Computed values

Calculations on PtNi₃Si₄ in No. 6 with SevenNet-l3i5 (machine-learned potential) yield a unit-cell volume (8 atoms) of 103.5 Å³.